Simulation summary

compound  space group  theory  remark  result
intermetallic CoFe  Pm-3m, #221  LAK  -  cell volume (Z = 1) 24.14 Å³; volume per atom 12.07 Å³
FeSi-type RuSi  -  PBEsol  -  cell volume 103.1 Å³; number of formula units Z 4
Ge9Si  R3m  PBEsol  -  cell volume (hexagonal axes) 700.8 Å³; number of atoms in the cell 30
rhodium tantalum oxide RhTaO4  Cmmm, #65  r2SCAN  -  cell volume (Z = 2) 133.8 Å³; volume per atom 11.15 Å³
Ge1 S2 Sb2 Te2  R3m, #160  r2SCAN+rVV10  -  cell volume (hexagonal axes, Z = 3) 569.2 Å³
gold yttrium telluride AuYTe2  R3m, #160  PET-OMat-S (machine-learned potential)  -  cell volume (hexagonal axes) 452.3 Å³; number of formula units Z 3
Bi1 P2 S6 Tl1  P2_1, #4  r2SCAN+rVV10  -  cell volume (Z = 2) 476.4 Å³
Ag1 Au1 S4 Sn1 Sr1  C2, #5  PBEsol  -  cell volume (16 atoms) 381.2 Å³
Al3 As1 N1 Sb1  P3m1, #156  PBEsol  -  cell volume 239.9 Å³; number of atoms in the cell 12; volume per atom 19.99 Å³
MgBeS2  I-42d  r2SCAN+rVV10  -  cell volume (Z = 4) 288.3 Å³
palladium platinum nickel silicide PdPtNi2Si4  Pm, #6  SevenNet-0 (machine-learned potential)  -  cell volume (8 atoms) 110.4 Å³
intermetallic Pt2Ni3  I4/mmm, #139  r2SCAN  -  cell volume 126.1 Å³; number of atoms in the cell 10
Cd2STe  Pmn21  PBEsol  -  cell volume 232.1 Å³; number of formula units Z 2
intermetallic PbBi  P4/mmm, #123  LAK  -  cell volume 70.25 Å³; number of formula units Z 1
UFeS3  Cmcm  SevenNet-0 (machine-learned potential)  -  cell volume 331.0 Å³; number of atoms in the cell 20
Ga1 P1 Se1 Te3  P1, #1  HSE06  -  cell volume (Z = 1) 194.6 Å³
barium scandium tin oxide Ba2Sc2Sn2O  I4/mmm, #139  PBEsol  -  cell volume (14 atoms) 371.9 Å³
MgCd3S2Te2  Cm  PBEsol  -  cell volume 456.8 Å³; number of formula units Z 2
cerium nickel neptunium oxide CeNiNpO6  P-31c, #163  r2SCAN+U  -  cell volume 241.2 Å³; number of formula units Z 2
Al5 As3 In1 P3  Cm, #8  PBEsol  -  cell volume 537.6 Å³; number of atoms in the cell 24; volume per atom 22.40 Å³
As1 Bi1 La2  P4/mmm, #123  MACE-MPA-0 (machine-learned potential)  -  cell volume (4 atoms) 133.7 Å³
cesium samarium tungsten oxide CsSmW2O8  C2/c, #15  r2SCAN+rVV10  -  cell volume (Z = 4) 666.2 Å³
intermetallic VPd3  P6_3/mmc, #194  OFR2  -  cell volume 113.3 Å³; number of atoms in the cell 8
cesium barium lanthanum germanide CsBa2LaGe4  Pmmn, #59  r2SCAN  -  cell volume (Z = 2) 526.2 Å³
Ir3Ni  R-3m  PBEsol  -  cell volume (hexagonal axes) 159.6 Å³; number of atoms in the cell 12
B2 Ge3 P2 Si1  C2, #5  PBEsol  -  cell volume 259.9 Å³; number of formula units Z 2
S1 Se1 Si1  Pmm2, #25  HSE06+D3(BJ)  -  cell volume 65.27 Å³; number of atoms in the cell 3; volume per atom 21.76 Å³
Br7 Po1 Sb3  Cm, #8  r2SCAN+rVV10  -  cell volume 752.8 Å³; number of formula units Z 2
Na3LiC2O6  Cm  r2SCAN  doubtful: the cell isn't fully relaxed  cell volume 267.2 Å³; number of atoms in the cell 24
In3 P1 Sb2  P3m1, #156  PBEsol  -  cell volume 188.7 Å³; number of formula units Z 1; volume per atom 31.45 Å³
CaMg(TeO3)2  R-3  r2SCAN  -  cell volume (hexagonal axes, 30 atoms) 432.6 Å³
At8 Be1 Zn3  C2, #5  r2SCAN+D3(BJ)  -  cell volume 964.0 Å³; number of formula units Z 2